Simulation summary

Task: estimate the r²SCAN result for orthorhombic sodium azanide.
Answer: unit cell volume 720.0 Å³, number of formula units Z 16 and volume per atom 11.25 Å³

Q: What does r²SCAN give for Al5Mo3 (No. 42)?
A: The unit cell volume (32 atoms) is 490.9 Å³.

Q: What does HSE give for SnSr2 (No. 62)?
A: The unit cell volume (12 atoms) is 461.2 Å³.

Task: estimate the rev-vdW-DF2 result for Ga2SeTe (No. 186).
Answer: unit cell volume 223.1 Å³, number of atoms in the cell 8 and volume per atom 27.89 Å³

Q: What does r²SCAN give for Ag2Cu3Hg2Pt (No. 47)?
A: The unit cell volume is 125.8 Å³ and the number of atoms in the cell is 8.

Q: What does SevenNet-0 (machine-learned potential) give for chalcopyrite zinc silicon diarsenide?
A: The unit cell volume (16 atoms) is 359.5 Å³ and the volume per atom is 22.47 Å³.

Q: What does r²SCAN give for AsIn5NP3 (No. 44)?
A: The unit cell volume (20 atoms) is 476.9 Å³.

Task: estimate the r2SCAN+SOC result for Sr4Cd3Ga (Pmm2).
Answer: unit cell volume (Z = 1) 272.9 Å³

Task: estimate the HSE12 result for Ga2La2Zn3 (No. 12).
Answer: unit cell volume (14 atoms) 307.7 Å³

Task: estimate the GGA-PBEsol result for Co3Ni2 (No. 166).
Answer: unit cell volume (hexagonal axes) 155.8 Å³ and number of formula units Z 3

Q: What does HSE give for Na6SnO5 (I4mm)?
A: The unit cell volume (Z = 2) is 314.6 Å³.

Task: estimate the GGA-PBEsol result for HgMg2Se3 (No. 12).
Answer: unit cell volume 512.7 Å³ and number of atoms in the cell 24

Q: What does r²SCAN give for CoNbNiRu (No. 47)?
A: The unit cell volume is 52.04 Å³ and the number of formula units Z is 1.

Task: estimate the r²SCAN result for AuLiScTl (No. 216).
Answer: unit cell volume (Z = 4) 295.5 Å³

Q: What does GGA-PBEsol give for Al2FeMn (No. 123)?
A: The unit cell volume is 48.50 Å³, the number of formula units Z is 1 and the volume per atom is 12.13 Å³.

Task: estimate the HSE result for I8Ni8O48Pb7Zr (No. 5).
Answer: unit cell volume (Z = 2) 1921 Å³ and volume per atom 13.34 Å³

Task: estimate the PBEsol+U result for AlInNd2 (No. 123).
Answer: unit cell volume 115.9 Å³, number of formula units Z 1 and volume per atom 28.97 Å³

Q: What does RPBE give for bcc elemental iron?
A: The unit cell volume (2 atoms) is 23.60 Å³.

Task: estimate the GGA-PBEsol result for IrTi5 (No. 65).
Answer: unit cell volume 188.3 Å³ and number of formula units Z 2

Task: estimate the r2SCAN+U result for K2Ti2O5 (potassium dititanate) (No. 70).
Answer: unit cell volume (Z = 8) 1179 Å³

Task: estimate the GGA-PBEsol result for Mg2Zn3STe4 (R3m).
Answer: unit cell volume (hexagonal axes) 833.9 Å³, number of formula units Z 3 and volume per atom 27.80 Å³

Q: What does GGA-PBEsol give for Al6Ba5 (No. 187)?
A: The unit cell volume is 340.0 Å³, the number of formula units Z is 1 and the volume per atom is 30.91 Å³.

Task: estimate the N12 result for As2BIn2N (No. 156).
Answer: unit cell volume 111.8 Å³, number of formula units Z 1 and volume per atom 18.64 Å³

Task: estimate the MACE-MPA-0 (machine-learned potential) result for AuNiSb (No. 216).
Answer: unit cell volume 226.7 Å³, number of atoms in the cell 12 and volume per atom 18.89 Å³

Task: estimate the r²SCAN result for IrMoZn2 (No. 99).
Answer: unit cell volume (4 atoms) 56.80 Å³

Q: What does r²SCAN give for Na5H4Cl (Immm)?
A: The unit cell volume (20 atoms) is 321.4 Å³ and the volume per atom is 16.07 Å³.

Task: estimate the EAM (force field) result for AlCu2Mg2 (No. 71).
Answer: unit cell volume (Z = 2) 177.4 Å³

Task: estimate the SevenNet-l3i5 (machine-learned potential) result for BiCs2PSr2 (No. 99).
Answer: unit cell volume 277.2 Å³ and number of formula units Z 1

Q: What does r2SCAN+rVV10 give for MnTe3Zr (No. 11)?
A: The unit cell volume (10 atoms) is 267.2 Å³ and the volume per atom is 26.72 Å³.

Q: What does GGA-PBE give for SiZrO4 (P-4m2)?
A: The unit cell volume is 63.50 Å³ and the number of atoms in the cell is 6.

Task: estimate the MACE-MPA-0 (machine-learned potential) result for AlNaO6Si2 jadeite.
Answer: unit cell volume 419.3 Å³, number of formula units Z 4 and volume per atom 10.48 Å³

Q: What does OFR2 give for Al2PdPt3Zr2 (No. 156)?
A: The unit cell volume (8 atoms) is 135.3 Å³ and the volume per atom is 16.91 Å³.